We ran r2SCAN+U on Ca2MnSbO6 in C2/m and found that its cell volume V (20 atoms) is 237.2 Å³ and its volume per atom is 11.86 Å³.
We ran r²SCAN on KTl2Au3Te3 in R-3c and found that its volume of the conventional unit cell (hexagonal axes, Z = 6) is 1662 Å³.
We ran r²SCAN on CuMgF4 in P2_1/c and found that its conventional cell volume is 133.2 Å³ and its number of atoms in the cell is 12.
We ran MACE-MPA-0 (machine-learned potential) on SnGeN2 in Ima2 and found that its cell volume (16 atoms) is 229.2 Å³.